Task: estimate the PBE result for face-centered cubic Au.
Answer: unit cell volume (4 atoms) 71.68 Å³